Computed values

Q: What does r2SCAN give for TaRu3 in P6_3/mmc, No. 194?
A: The E_hull is 76 meV per atom, the E_coh is 6.90 eV/atom, the DOS at EF is 1.21 per eV per atom, the bare electronic specific heat coefficient γ is 11.44 mJ/(mol K²), the crystal density is 13.84 g/cm3 and the formation energy with SOC is -0.197 eV/atom.

Q: What does r2SCAN give for Ru3IrGa4 in Pmmm, No. 47?
A: The E_hull is 12 meV per atom, the E_coh is 5.05 eV/atom, the DOS at EF is 0.69 per eV per atom, the bare electronic specific heat coefficient γ is 12.96 mJ/(mol K²), the crystal density is 11.87 g/cm3 and the formation energy with SOC is -0.376 eV/atom.

Task: estimate the r2SCAN result for HfCuSi2 in P4/nmm.
Answer: vibrational entropy at 50 K 6.8 J/(mol K), vibrational entropy at 100 K 29.2 J/(mol K), vibrational entropy at 200 K 74.4 J/(mol K), vibrational entropy at 298 K 108.4 J/(mol K), vibrational entropy at 600 K 174.0 J/(mol K) and vibrational entropy at 1000 K 224.0 J/(mol K)

Task: estimate the r2SCAN+rVV10 result for amorphous Si61B33H6 at 2.066 g/cm³ (remark: a learned potential made the glass).
Answer: phonon entropy at 300 K 1.95 k_B per atom and zero-point vibrational energy (ZPVE) 84.6 meV per atom

Task: estimate the r2SCAN result for NdTl in Pm-3m, No. 221.
Answer: vibrational entropy at 50 K 27.4 J/(mol K), vibrational entropy at 100 K 55.4 J/(mol K), vibrational entropy at 200 K 88.2 J/(mol K), vibrational entropy at 298 K 107.6 J/(mol K), vibrational entropy at 600 K 142.4 J/(mol K) and vibrational entropy at 1000 K 167.8 J/(mol K)

Task: estimate the r2SCAN result for SrCoGe2 in Cmcm, No. 63.
Answer: E_hull 61 meV per atom, E_coh 3.95 eV/atom, DOS at EF 0.51 per eV per atom, bare electronic specific heat coefficient γ 4.84 mJ/(mol K²) and crystal density 6.15 g/cm3

Q: What does r2SCAN give for Fe5Co6Ge in Immm, No. 71?
A: The E_hull is 5 meV per atom, the E_coh is 4.84 eV/atom, the DOS at EF is 0.26 per eV per atom, the bare electronic specific heat coefficient γ is 7.4 mJ/(mol K²) and the crystal density is 8.46 g/cm3.

Q: What does r2SCAN give for ZrNbN2 in Pbcm?
A: The E_hull is 65 meV per atom, the E_coh is 7.01 eV/atom, the DOS at EF is 0.32 per eV per atom, the bare electronic specific heat coefficient γ is 2.96 mJ/(mol K²) and the crystal density is 7.78 g/cm3.

Task: estimate the r2SCAN+rVV10 result for Rb2CuCrS4 in Fddd, No. 70.
Answer: E_hull 19 meV per atom, E_coh 3.72 eV/atom, DOS at EF 0.49 per eV per atom, bare electronic specific heat coefficient γ 9.20 mJ/(mol K²) and crystal density 3.37 g/cm3

Q: What does r2SCAN give for LaPtAgSn2 in P4/nmm, No. 129?
A: The E_hull is 0.0 meV per atom, the E_coh is 4.58 eV/atom, the DOS at EF is 0.35 per eV per atom, the bare electronic specific heat coefficient γ is 4.15 mJ/(mol K²), the crystal density is 9.58 g/cm3 and the formation energy with SOC is -0.769 eV/atom.

Task: estimate the r2SCAN+rVV10 result for Ti2TaSe6 in C2/m, No. 12.
Answer: E_hull 9 meV per atom, E_coh 4.99 eV/atom, DOS at EF 0.37 per eV per atom, bare electronic specific heat coefficient γ 7.83 mJ/(mol K²), crystal density 6.11 g/cm3 and formation energy with SOC -1.173 eV/atom

Q: What does r2SCAN give for MgHg2 in I4/mmm, No. 139?
A: The CV at 50 K is 46.2 J/(mol K), the CV at 100 K is 63.3 J/(mol K), the CV at 200 K is 71.4 J/(mol K), the CV at 298 K is 73.2 J/(mol K), the CV at 600 K is 74.4 J/(mol K) and the CV at 1000 K is 74.7 J/(mol K).

Q: What does r2SCAN give for pyrochlore sodium metaantimonate (NaSbO3)?
A: The CV at 50 K is 15.5 J/(mol K), the CV at 100 K is 43.5 J/(mol K), the CV at 200 K is 78.0 J/(mol K), the CV at 298 K is 96.0 J/(mol K), the CV at 600 K is 115.5 J/(mol K) and the CV at 1000 K is 121.0 J/(mol K).

Task: estimate the r2SCAN result for YAu4In in Cmmm, No. 65.
Answer: E_hull 33 meV per atom, E_coh 3.93 eV/atom, DOS at EF 0.36 per eV per atom, bare electronic specific heat coefficient γ 5.10 mJ/(mol K²), crystal density 13.89 g/cm3 and formation energy with SOC -0.569 eV/atom

Q: What does r2SCAN give for Ti2Fe2CoPtAl2 in P-4m2, No. 115?
A: The E_hull is 9 meV per atom, the E_coh is 5.14 eV/atom, the DOS at EF is 0.33 per eV per atom, the bare electronic specific heat coefficient γ is 6.32 mJ/(mol K²), the crystal density is 8.21 g/cm3 and the formation energy with SOC is -0.600 eV/atom.

Q: What does r2SCAN give for TiVAl2 in I4/mmm, No. 139?
A: The E_hull is 23 meV per atom, the E_coh is 4.51 eV/atom, the DOS at EF is 0.45 per eV per atom, the bare electronic specific heat coefficient γ is 4.28 mJ/(mol K²) and the crystal density is 4.15 g/cm3.

Task: estimate the PBEsol+DMFT result for cobalt digermanide (CoGe2) in Pnnm, No. 58.
Answer: electronic specific heat coefficient Cel/T 4.842 mJ/(mol K²)

Task: estimate the PET-MAD, harmonic, on a structure that the potential relaxed and DFT didn't result for CaCuSnS2 in Pm, No. 6.
Answer: upper edge divided by lower edge of the lowest-frequency gap in the phonon spectrum computed with a machine-learning force field (1 without a gap) 1, ZPE (MLIP) 30.4 meV per atom and harmonic lattice entropy at 298 K from ML force field phonons 173.0 J/(mol K)

Task: estimate the r2SCAN result for Cr3Te2S2 in C2/m.
Answer: E_hull 14 meV per atom, E_coh 3.71 eV/atom, DOS at EF 0.31 per eV per atom, bare electronic specific heat coefficient γ 5.18 mJ/(mol K²), crystal density 5.23 g/cm3 and formation energy with SOC -0.722 eV/atom

Task: estimate the PBEsol+DMFT result for Rh6CuNiAl4 in I4/mmm, No. 139 (+2.4% (001) biaxial strain, out-of-plane dimension fixed).
Answer: electronic specific heat coefficient Cel/T 31.49 mJ/(mol K²)

Q: What does r2SCAN give for Ta4W2Mo3 in P-3m1, No. 164?
A: The E_hull is 19 meV per atom, the E_coh is 7.34 eV/atom, the DOS at EF is 0.53 per eV per atom, the bare electronic specific heat coefficient γ is 11.25 mJ/(mol K²), the crystal density is 15.33 g/cm3 and the formation energy with SOC is -0.154 eV/atom.

Q: What does r2SCAN give for non-crystalline Zr–Ir–Ta (57 at.% Zr, 26 at.% Ir and 17 at.% Ta) (remark: a learned potential made the glass)?
A: The electronic density of states at the Fermi energy is 0.89 per eV per atom and the band-structure Sommerfeld coefficient γ_band is 2.5 ×10⁻⁴ k_B/K per atom.

Task: estimate the r2SCAN result for Ba4Nb2TeO12 in R3m.
Answer: vibrational entropy at 50 K 38 J/(mol K), vibrational entropy at 100 K 131 J/(mol K), vibrational entropy at 200 K 306 J/(mol K), vibrational entropy at 298 K 446 J/(mol K), vibrational entropy at 600 K 737 J/(mol K) and vibrational entropy at 1000 K 971 J/(mol K)

Task: estimate the r2SCAN result for Y2W2Ge2C in C2/m.
Answer: E_hull 51 meV per atom, E_coh 6.21 eV/atom, DOS at EF 0.25 per eV per atom, bare electronic specific heat coefficient γ 4.13 mJ/(mol K²), crystal density 9.21 g/cm3 and formation energy with SOC -0.550 eV/atom

Task: estimate the PBEsol+DMFT result for the (001) surface of Ni4CuSe8 in F-43m (4.9 Å film).
Answer: electronic specific heat coefficient Cel/T 29.22 mJ/(mol K²)

Task: estimate the r2SCAN result for MgRuB2 in Pnma, No. 62.
Answer: E_hull 69 meV per atom, E_coh 5.33 eV/atom, DOS at EF 0.23 per eV per atom, bare electronic specific heat coefficient γ 2.20 mJ/(mol K²) and crystal density 5.61 g/cm3

Task: estimate the r2SCAN, harmonic result for cubic double perovskite barium magnesium tungstate (Ba2MgWO6).
Answer: upper edge divided by lower edge of the lowest-frequency gap in the r2SCAN phonon spectrum (set to 1 without a gap) 1.06, zero-point energy (r2SCAN) 60.0 meV per atom and r²SCAN-calculated S_vib at 298 K 220 J/(mol K)

Q: What does r2SCAN+rVV10 give for glassy B0.47Al0.33Si0.2Ox (remark: a learned potential made the glass)?
A: The phonon entropy at 300 K is 1.61 k_B per atom and the zero-point vibrational energy (ZPVE) is 112 meV per atom.

Q: What does PBEsol+DMFT give for Z phase (TaCrN) (ε_biax = +0.5% in the (100) plane)?
A: The electronic specific heat coefficient Cel/T is 2.700 mJ/(mol K²).

Task: estimate the PBEsol+DMFT result for Ta10IrPd in P-1, No. 2.
Answer: electronic specific heat coefficient Cel/T 19.38 mJ/(mol K²)

Task: estimate the PET-OMAD-S (machine-learned potential) result for WMo in Cmmm, No. 65.
Answer: minimum optical phonon frequency ω_min at the Γ point (imaginary modes negative) 151.8 cm⁻¹, isotropically averaged linear thermal expansion coefficient (TEC) at 300 K 5.202 10⁻⁶/K, mode-averaged Grüneisen parameter at T = 300 K 1.728, CP(T = 300 K) 47.36 J/(mol K) and entropy S at T = 298.15 K 62.68 J/(mol K)

Q: What does r2SCAN give for Ta6MoFe in I4/mmm, No. 139?
A: The E_hull is 37 meV per atom, the E_coh is 7.31 eV/atom, the DOS at EF is 0.68 per eV per atom, the bare electronic specific heat coefficient γ is 12.88 mJ/(mol K²), the crystal density is 15.29 g/cm3 and the formation energy with SOC is -0.059 eV/atom.